{"formula": "wurtzite GaSb", "sg": "P63mc, hexagonal", "case": "vacant Ga site (Vac_Ga)", "xc": "r²SCAN+rVV10 with HSE06 band edges", "unpaired electrons (charge -1)": 0.00, "unpaired electrons (charge -2)": 1, "unpaired electrons (charge -3)": 0.00}
{"formula": "GeTe2O6", "sg": "P21/c, monoclinic", "case": "vacant O site (Vac_O), site multiplicity 4, Wyckoff letter e, coordinates 0.19 0.09 0.24", "xc": "r²SCAN with HSE06 band edges", "remark": "further charges may be stable", "unpaired electrons (charge +2)": 0.00, "unpaired electrons (charge +1)": 1, "unpaired electrons (charge 0)": 0.00}
{"formula": "PtOF2", "sg": "Pca21, orthorhombic", "case": "native F interstitial (F_i)", "xc": "r²SCAN+rVV10 with HSE06 band edges", "unpaired electrons (charge +1)": 0.00, "unpaired electrons (charge 0)": 1, "unpaired electrons (charge -1)": 0.00}
{"formula": "cassiterite (SnO2)", "case": "Sn-site Mg (Mg_Sn)", "xc": "r²SCAN with HSE06 band edges", "unpaired electrons (charge +1)": 1, "unpaired electrons (charge 0)": 0.00, "unpaired electrons (charge -1)": 1, "unpaired electrons (charge -2)": 0.00}
{"formula": "PtS2 (platinum sulfide)", "sg": "R-3m, rhombohedral", "case": "S-site Br (Br_S)", "xc": "r²SCAN+rVV10 with HSE06 band edges", "unpaired electrons (charge +1)": 0.00, "unpaired electrons (charge 0)": 1}
{"formula": "ZrTiO4", "sg": "P2/c", "case": "Cl on O's site, site 4g at 0.24 0.08 0.59", "xc": "r²SCAN with HSE06 band edges", "remark": "further charges may be stable", "unpaired electrons (charge +1)": 0.00, "unpaired electrons (charge 0)": 1}
{"formula": "BaTeO3", "sg": "P21/m, monoclinic", "case": "Ba-site La (La_Ba)", "xc": "r²SCAN with HSE06 band edges", "unpaired electrons (charge +1)": 0.00, "unpaired electrons (charge 0)": 1, "unpaired electrons (charge -1)": 0.00}
{"formula": "Rb2SeI2Cl4", "sg": "I4/m", "case": "Cl vacancy", "xc": "r²SCAN+rVV10 with HSE06 band edges", "unpaired electrons (charge +1)": 0.00, "unpaired electrons (charge 0)": 1, "unpaired electrons (charge -1)": 0.00}
{"formula": "Sn2OCN2", "sg": "Pccn, orthorhombic", "case": "antisite Sn on the N sublattice (Sn_N)", "xc": "r²SCAN with HSE06 band edges", "unpaired electrons (charge +3)": 0.00, "unpaired electrons (charge +1)": 0.00, "unpaired electrons (charge 0)": 1, "unpaired electrons (charge -1)": 0.00}
{"formula": "β-TeO3", "case": "vacant Te site (Vac_Te)", "xc": "r²SCAN with HSE06 band edges", "unpaired electrons (charge +4)": 2, "unpaired electrons (charge +3)": 1, "unpaired electrons (charge +2)": 0.00, "unpaired electrons (charge +1)": 1}
{"formula": "Zr3N4", "sg": "Pnma", "case": "Nb on Zr's site, site 4c at 0.07 0.25 0.12", "xc": "r²SCAN with HSE06 band edges", "remark": "further charges may be stable", "unpaired electrons (charge +1)": 0.00, "unpaired electrons (charge 0)": 1}
{"formula": "MgSrP3O2N5", "sg": "P21/c, monoclinic", "case": "Sr-site La (La_Sr)", "xc": "r²SCAN with HSE06 band edges", "remark": "further charges may be stable", "unpaired electrons (charge +1)": 0.00, "unpaired electrons (charge 0)": 1}